With PET-MAD-S 1.6 (machine-learned potential), we obtain for InNbH5 (Imma) a cell volume V of 268.0 Å³, a number of formula units Z of 4 and a volume per atom of 9.573 Å³.
Calculations on Cu2HgSnS2Te2 (Fmm2) with MACE-MPA-0 (machine-learned potential) yield a cell volume V of 846.0 Å³ and a number of formula units Z of 4.
Calculations on Mn2CoFe (P4/mmm) with DFT-r2SCAN (remark: doubtful) yield a cell volume V of 47.42 Å³ and a number of atoms in the cell of 4.
With PET-OMat-S (machine-learned potential), we obtain for bismuth tungsten oxide (Bi2WO6) (Aea2) a cell volume V (36 atoms) of 518.8 Å³.